Computed values

Within r2SCAN+U, monoclinic Li2CrVO4 (space group C2/m) is found to have an energy above hull of 2 meV/atom and a density of 4.24 g/cm³.
monoclinic ZnCd2HgS3Se (space group Pm) was studied in r2SCAN meta-GGA, where its hole mass (harmonic mean over directions) equals 0.263 m_e, its highest zone-centre vibration of the computed cell equals 293.4 cm⁻¹ and its energy of mixing from Cd3HgS3Se and Zn3HgS3Se in the Amm2 structure equals 16.15 meV/atom.